Calculated properties

hexagonal Zr₃Co₂Zn₃ (P-62m, no. 189) was studied in r2SCAN, where its electric field gradient Vzz at Zr equals 7.63 ×10²¹ V/m², its η of the EFG at Zr equals 0.36, its modulus of the zirconium nuclear quadrupole coupling e²Qq/h equals 32.5 MHz, its maximum zirconium nuclear quadrupole resonance (NQR) frequency equals 9.51 MHz, its electric field gradient Vzz at Co equals 7.32 ×10²¹ V/m² and its η of the EFG at Co equals 0.00.
Within r2SCAN, trigonal Zr₃RuCu₂ (P-3m1, no. 164) is found to have a volume per atom of 17.3 Å^3/atom.
Within r2SCAN, tetragonal YCuAsO (P4/nmm, no. 129) is found to have a formation energy from the elements of -1.90 eV per atom.
Within r²SCAN+rVV10 and r²SCAN, rhombohedral K₄BeP₂ (R-3m, no. 166) is found to have an electron Fröhlich parameter αe of 1.60, an e⁻ polaron binding energy of 41 meV, a polaron effective mass m*p (electron) of 0.44 m0, a hole Fröhlich coupling constant of 6.47 and an average longitudinal optical (LO) phonon energy of 25 meV.
The (10-1) surface of Cu2(PO4)F (C2/c) (ending in O over CuO) was studied in r2SCAN, where its E_CBM − ESS (lowest unoccupied surface state) equals 0.21 eV and its scalar surface stress ½ Tr f (positive if tensile) equals 2.2 N/m.
Within r²SCAN+U+rVV10, orthorhombic Cs₂VCl₃F (Immm, no. 71) is found to have a formation energy from the elements of -2.27 eV per atom.
BaZnP14 (Pnma) was studied in r2SCAN, where its dNN(P–P) equals 2.18 Å, its Zn–P nearest-neighbor distance equals 2.42 Å and its Ba–P nearest-neighbor distance equals 3.21 Å.
Within r2SCAN, a V_Li⁰ center in orthorhombic Li₂Tl (Cmcm, no. 63) (Li-rich growth conditions, 4c site at fractional coordinates (0, 0.08, 0.25)) is found to have a ΔEf without atomic relaxation of 1.02 eV.
monoclinic ordered Hg₀.₅Zn₀.₅Te (Cm, no. 8) (at a temperature of 300 K) was studied in r²SCAN+rVV10, where its third-order force as a percentage of the second-order force for classical thermal displacements equals 25, its percentage share of four-phonon interactions in the scattering of heat-conducting phonons equals 30 and its coherences' conductivity κC as a percentage of total lattice thermal conductivity equals 9.
Within HSE06 with spin–orbit coupling, free carriers (electrons) in trigonal SrSiTeO₆ (P312, no. 149) is found to have a S (300 K, doping 1e+18 cm⁻³) of -416 μV K⁻¹, a S (300 K, doping 1e+19 cm⁻³) of -225 μV K⁻¹ and a S (300 K, doping 1e+20 cm⁻³) of -76 μV K⁻¹.
tetragonal LiY₂AuO₂Te₂ (P-4m2, no. 115) (+1.6% uniaxial strain parallel to [100]) was studied in HSE06, where its calculated VBM–CBM gap equals 1.36 eV.
Within r²SCAN+rVV10, monoclinic C₂H₆O₆Zn (P2₁/c, no. 14) is found to have an electron band mass of 4.30 m0.